(Ta2O5)0.59(Nb2O5)0.41 glass by r2SCAN+rVV10 (remark: a learned potential made the glass) -> average Born effective charge of Nb 6.20 e, average Born effective charge of O -2.51 e, average Born effective charge of Ta 6.32 e